First-principles data

| formula | symmetry | theory | unit-cell volume (Z = 1) [Å³] |
|---|---|---|---|
| CsCl-type CsAu | Pm-3m | PBE+D4 | 80.30 |